{"compound": "cubic MgNbRuAl", "space_group": "F-43m", "method": "r2SCAN", "formation energy [eV/atom]": -0.37}
{"compound": "high-temperature barium metagermanate", "method": "r2SCAN", "Frohlich coupling (hole)": 11, "Frohlich coupling (electron)": 3.0}
{"compound": "rhombohedral BeGaAsTe", "space_group": "R3m", "method": "HSE06", "computed band gap [eV]": 1.69}
{"compound": "monoclinic Ag2In2Te3S", "space_group": "C2", "method": "r²SCAN+rVV10 with HSE06 band edges", "p type limit above valence band [eV]": 0.01, "n type limit below conduction band [eV]": 0.13}
{"compound": "orthorhombic Ba5Se2S2Te", "space_group": "Immm", "method": "GAM", "formation energy [eV/atom]": -1.72}
{"compound": "c-BN (110) grown on hexagonal CdSe (11-20)", "method": "r²SCAN+rVV10", "work of separation [J/m²]": 0.30, "shortest distance across [Å]": 2.77, "interface dipole [eV]": 0.34}
{"compound": "monoclinic Al2S2Se", "space_group": "C2/m", "method": "r²SCAN+D4", "hole mass (harmonic mean over directions) [m_e]": 0.653}
{"compound": "tetragonal Cs2MgSnS4", "space_group": "I-4", "method": "HSE06", "computed least direct gap [eV]": 3.64, "computed band gap with spin-orbit coupling [eV]": 3.63, "computed least direct gap with spin-orbit coupling [eV]": 3.63}
{"compound": "orthorhombic BaPd", "space_group": "Cmcm", "system": "electrons", "method": "r²SCAN + SOC", "remark": "The undoped crystal's own electrons and holes change the coefficient by 10 μV/K or more up to 10²⁰ per cm³ at 300 K, up to 10²⁰ at 600 K and up to 10²¹ at 900 K, and the second set's often at heavier doping and lower temperature too. Those values, of which some even have their sign reversed, hang on the overlap, and on giving electrons and holes the same relaxation time", "Seebeck coefficient at 300 K (doping 1e+18 per cm³) [μV/K]": 28, "Seebeck coefficient at 300 K (doping 1e+19 per cm³) [μV/K]": 27, "Seebeck coefficient at 300 K (doping 1e+20 per cm³) [μV/K]": 18, "Seebeck coefficient at 300 K (doping 1e+21 per cm³) [μV/K]": -34}
{"compound": "tetragonal InSb2O4Br", "space_group": "P4/mmm", "method": "PBEsol", "mean electron effective mass [m_e]": 0.23}
{"compound": "monoclinic Sr2InTaO6", "space_group": "P21/c", "system": "300 K", "method": "r2SCAN", "cubic forces at classical thermal displacements percent of harmonic": 15, "four phonon percent of heat carrying phonons scattering": 9, "tunnelling percent of conductivity": 13}
{"compound": "karrooite (magnesium dititanate)", "space_group": "Cmcm", "method": "vdW-DF-cx", "isotropic shear modulus [GPa]": 73.2, "isotropic Young's modulus [GPa]": 192, "isotropic Poisson's ratio": 0.310, "elastic constant C11 [GPa]": 315, "elastic constant C12 [GPa]": 153, "elastic constant C13 [GPa]": 106, "measured": "Young's modulus = 250 GPa (298 K)"}
{"compound": "V3Nb on amorphous ZrO2", "method": "r2SCAN", "remark": "a learned potential made the glass", "work function of the parted electrode [eV]": 3.840, "unrelaxed work of separation [J/m²]": 3.603}
{"compound": "MgAs2", "space_group": "I4122", "method": "r2SCAN", "gap slope with pressure [meV/GPa]": 18.1, "computed gap slope with log volume [eV]": -0.76, "computed least direct gap slope with log volume [eV]": -0.76, "hydrostatic bulk modulus [GPa]": 42.0}
{"compound": "cubic Ti6PdSn", "space_group": "Pm-3", "method": "r2SCAN", "net magnetic moment [μB/atom]": 0.06}
{"compound": "monoclinic Li3PmHo2S6", "space_group": "C2/m", "method": "r2SCAN", "volume [Å³/atom]": 20.7}